DFT results

compound	symmetry	functional	unit cell volume [Å³]	number of atoms in the cell
FeAsP	P2/m	DFT-PBEsol	81.10	6